Calculated properties

Formula & Space group & Functional & Result \\
\hline
CaGa$_{2}$Al & Pnma & r²SCAN & volume of the unit cell 337.3 Å³; number of formula units Z 4; volume per atom 21.08 Å³ \\
Y$_{2}$Pd$_{6}$B & R-3m & PBEsol & unit cell volume (hexagonal axes, 27 atoms) 426.6 Å³ \\
BaSrAlF$_{7}$ & P4/nmm & r²SCAN & unit-cell volume 285.4 Å³; number of formula units Z 2 \\
NiZn2Si & I4/mmm & r2SCAN+rVV10 & unit-cell volume 99.33 Å³; number of formula units Z 2; volume per atom 12.42 Å³ \\
CeReIn5 & P4/mmm & PBEsol & unit cell volume (Z = 1) 163.2 Å³ \\
Cs2Ti2Si2O9 & P-3m1 & r²SCAN & unit cell volume 325.5 Å³; number of formula units Z 1 \\
InGa3N4 & I-42m & HSE06 & unit cell volume 196.6 Å³; number of atoms in the cell 16; volume per atom 12.29 Å³ \\
SrCl$_{2}$ (strontium chloride) & P6$_{3}$/mmc & AM05 & conventional cell volume (6 atoms) 144.7 Å³ \\
BeMg$_{4}$S$_{3}$Te$_{2}$ & R3m & PBEsol & unit-cell volume (hexagonal axes, 30 atoms) 737.6 Å³; volume per atom 24.59 Å³ \\
AgBiBa$_{6}$N$_{2}$ & P-6m2 & PBEsol & unit cell volume (Z = 1) 323.6 Å³ \\
WMnPt$_{4}$ & P4/mmm & r²SCAN & unit-cell volume 90.42 Å³; number of formula units Z 1 \\
Ca$_{2}$CdTeO$_{6}$ & R3 & LDA & volume of the conventional unit cell (hexagonal axes, 30 atoms) 378.2 Å³ \\
BeMg$_{3}$S$_{4}$ & P-43m & r²SCAN & conventional cell volume (8 atoms) 163.2 Å³; volume per atom 20.40 Å³ \\
nickeline (nickel arsenide) & - & PBEsol & cell volume V 55.54 Å³; number of formula units Z 2 \\
Mg$_{2}$Pd$_{3}$Ga & P-3m1 & r²SCAN & unit-cell volume (6 atoms) 90.80 Å³; volume per atom 15.13 Å³ \\
HfZrNbN$_{2}$ & R3m & PET-OMAD-S (machine-learned potential) & unit cell volume (hexagonal axes, Z = 3) 198.9 Å³ \\
Al$_{2}$SnTe & I-42d & r²SCAN & unit cell volume 485.4 Å³; number of atoms in the cell 16 \\
monoclinic gallium(III) oxide & - & SevenNet-0 (machine-learned potential) & cell volume 219.2 Å³; number of atoms in the cell 20 \\
NiBe & Pm-3m & PET-OMat-S (machine-learned potential) & unit-cell volume 17.64 Å³; number of atoms in the cell 2 \\
YCoGaGe$_{2}$ & I4mm & r²SCAN & unit-cell volume 173.4 Å³; number of formula units Z 2; volume per atom 17.34 Å³ \\
Na$_{2}$CuAs & Cmcm & r²SCAN & conventional cell volume (16 atoms) 332.8 Å³ \\
Th2SnO2 & I4/mmm & PBE & unit cell volume (10 atoms) 209.1 Å³ \\
In$_{3}$AlB$_{2}$N$_{6}$ & Cm & rev-vdW-DF2 & unit cell volume 292.7 Å³; number of formula units Z 2 \\
CsCdHSe$_{2}$ & Cmme & r2SCAN+rVV10 & conventional cell volume (20 atoms) 535.2 Å³; volume per atom 26.76 Å³ \\